{"compound": "lanthanum tin nitride La6Sn3N2", "space_group": "I4/mmm, no. 139", "method": "HSE06", "conventional cell volume (Z = 2) [Å³]": 656.5}
{"compound": "titanium tantalum tin sulfide TiTaSnS6", "space_group": "Cm, no. 8", "method": "r2SCAN+rVV10", "unit cell volume [Å³]": 376.4, "number of atoms in the cell": 18, "volume per atom [Å³]": 20.91}
{"compound": "B2 LaZn", "method": "PBE", "unit cell volume [Å³]": 53.37, "number of atoms in the cell": 2}
{"compound": "intermetallic AgAu", "space_group": "R-3m, no. 166", "method": "EAM (force field)", "conventional cell volume (hexagonal axes, 6 atoms) [Å³]": 100.6}
{"compound": "Ge2Si5", "space_group": "Cm, no. 8", "method": "GFN1-xTB (tight binding)", "unit cell volume [Å³]": 633.3, "number of atoms in the cell": 28}
{"compound": "ReTiS2Se2", "space_group": "P3m1", "method": "rev-vdW-DF2", "conventional cell volume [Å³]": 117.4, "number of formula units Z": 1}
{"compound": "Fe4Sn2O9F2", "space_group": "C2/m, no. 12", "method": "PBE+U", "volume of the unit cell (34 atoms) [Å³]": 461.7}
{"compound": "ordered Ga0.4Al0.6P", "space_group": "I-4m2, no. 119", "method": "HISS", "volume of the conventional unit cell (20 atoms) [Å³]": 403.9}
{"compound": "tetragonal manganese mononitride", "method": "MACE-MPA-0 (machine-learned potential)", "unit cell volume (4 atoms) [Å³]": 36.37}
{"compound": "CdSn3O4", "space_group": "P4/mmm", "method": "PBE", "cell volume (Z = 1) [Å³]": 130.5}
{"compound": "Ga4GeBiAs2", "space_group": "Pmm2", "method": "r2SCAN", "unit-cell volume (8 atoms) [Å³]": 198.6}
{"compound": "strontium gold arsenide SrAuAs", "space_group": "P63/mmc, no. 194", "method": "r2SCAN", "conventional cell volume [Å³]": 148.7, "number of formula units Z": 2}
{"compound": "Na4GeSe4·14H2O", "space_group": "C2, no. 5", "method": "r2SCAN+rVV10", "unit-cell volume (102 atoms) [Å³]": 1062}
{"compound": "BaMgZn", "space_group": "P4/nmm", "method": "r2SCAN", "volume of the unit cell [Å³]": 190.5, "number of formula units Z": 2}
{"compound": "potassium copper gold oxide K2CuAuO4", "space_group": "Amm2, no. 38", "method": "MACE-MPA-0+D3(BJ) (machine-learned potential)", "volume of the unit cell [Å³]": 295.9, "number of atoms in the cell": 16, "volume per atom [Å³]": 18.49}
{"compound": "potassium beryllium titanium oxide K2BeTiO4", "space_group": "Pca21, no. 29", "method": "r2SCAN+rVV10", "unit cell volume (64 atoms) [Å³]": 876.2}